Calculated properties

With r2SCAN+U, we obtain for Na5Ni2(CO3)2(PO4)2 (Pm, no. 6) an energy above the convex hull of 21 meV per atom and a ρ_calc of 3.08 g/cm^3.
Calculations on CaGaB3O7 (Cmme, no. 67) with r²SCAN yield an energy above the convex hull of 4 meV per atom, a cohesive energy E_c of 6.31 eV atom⁻¹ and a ρ_calc of 4.02 g/cm^3.
With r2SCAN+rVV10, we obtain for Cs2KTlBr6 (Fm-3m, no. 225) an energy above the convex hull of 34 meV per atom, a cohesive energy E_c of 2.85 eV atom⁻¹, a ρ_calc of 4.26 g/cm^3 and a spin-orbit-corrected formation energy per atom of -1.465 eV atom⁻¹.
With r2SCAN+rVV10, we obtain for WMoTeSe3 (P3m1, no. 156) an energy above the convex hull of 46 meV per atom, a cohesive energy E_c of 4.70 eV atom⁻¹, a ρ_calc of 8.17 g/cm^3 and a spin-orbit-corrected formation energy per atom of -0.513 eV atom⁻¹.